DFT results

OFR2 run on trigonal TaVCSe2 (P3m1) finished: N(E) within ~0.2 eV of EF = 0.232 states/eV per atom
r²SCAN run on trigonal strontium metavanadate (P-31m) finished: modulus of rigidity (G) = 32.4 GPa, tensile modulus = 88.6 GPa, Poisson's ratio σ = 0.37, mass density = 4.15 g cm⁻³, hydrostatic bulk modulus = 98.9 GPa, AU = 6.0